lithium orthoniobate (Li3NbO4) [Pmn21, no. 31] by SevenNet-0 (machine-learned potential) → volume of the unit cell (Z = 2) 189.8 Å³